First-principles data

## Hf2ZrNbO8 [C2/m]
GGA-PBEsol results
conventional cell volume (24 atoms): 294.9 Å³

## HfSc₂N₃ [I4/mmm]
r²SCAN results
conventional cell volume (Z = 2): 136.8 Å³

## AlPtLaSi₂ [I4mm]
GGA-PBEsol results
conventional cell volume (10 atoms): 186.8 Å³

## Y₄CaSrO₈ [Amm2]
GGA-PBEsol results
conventional cell volume: 398.2 Å³
number of atoms in the cell: 28
volume per atom: 14.22 Å³

## Pd₃TeO₆ [P3̄m1]
HSE06+D3 results
conventional cell volume (Z = 1): 134.9 Å³
volume per atom: 13.49 Å³

## Pd₈MnV₂ [C2/m]
GGA-PBEsol results
remark: doubtful
conventional cell volume: 311.8 Å³
number of formula units Z: 2
volume per atom: 14.17 Å³

## Sn₂AgNi₂Pd [Cmmm]
HSE results
conventional cell volume (12 atoms): 214.6 Å³

## Pb4CdS5 [I4/m]
PET-OMat-S (machine-learned potential) results
conventional cell volume (20 atoms): 518.7 Å³

## WIr [Cmmm]
PET-OMat-S (machine-learned potential) results
conventional cell volume (Z = 4): 123.0 Å³

## CdMgS₂ [P3m1]
LDA results
conventional cell volume: 93.85 Å³
number of formula units Z: 1
volume per atom: 23.46 Å³

## Ag₃V [Pm3̄m]
MS1 results
conventional cell volume: 68.57 Å³
number of formula units Z: 1

## LaNbS4 [I41/a]
MACE-MPA-0 (machine-learned potential) results
conventional cell volume (Z = 4): 592.7 Å³

## α-AgSbS₂ [C2/c]
r²SCAN results
conventional cell volume: 777.0 Å³
number of formula units Z: 8
volume per atom: 24.28 Å³

## HgCaSrP₂ [Cmc2₁]
r²SCAN results
conventional cell volume: 497.2 Å³
number of atoms in the cell: 20

## In₂Tl₂Rb₃CsTe₄ [Pm]
r²SCAN+SOC results
conventional cell volume (12 atoms): 514.6 Å³

## HgCaF₃ [R3c]
GGA-PBEsol results
conventional cell volume (hexagonal axes): 492.7 Å³
number of atoms in the cell: 30
volume per atom: 16.42 Å³

## InScO3 [R-3c]
MACE-MPA-0 (machine-learned potential) results
conventional cell volume (hexagonal axes, 30 atoms): 382.6 Å³

## CeAmPo6 [Amm2]
r²SCAN+rVV10 results
conventional cell volume: 549.3 Å³
number of formula units Z: 2

## Zn2TiTe4 [Pnnm]
r²SCAN+rVV10 results
conventional cell volume (Z = 10): 1940 Å³

## Al₄BNAs₄ [R3m]
GGA-PBEsol results
conventional cell volume (hexagonal axes): 546.3 Å³
number of formula units Z: 3

## Ni₂FeO₅B [Pbam]
r²SCAN+U results
conventional cell volume: 339.5 Å³
number of formula units Z: 4

## RuY₂O₆ [P2₁/c]
r²SCAN results
conventional cell volume: 230.2 Å³
number of atoms in the cell: 18

## Cr5Rh [P4/mmm]
r²SCAN results
remark: doubtful
conventional cell volume: 79.37 Å³
number of atoms in the cell: 6
volume per atom: 13.23 Å³

## SnIn₂AgAu₂ [P4̄m2]
PET-OMAD-S (machine-learned potential) results
conventional cell volume: 135.5 Å³
number of formula units Z: 1